Simulation summary

Formula  Symmetry  Functional  Unit-cell volume (8 atoms) [Å³]  Volume per atom [Å³]
lead indium iodide Pb2InI5  No. 156  rev-vdW-DF2  340.2  42.52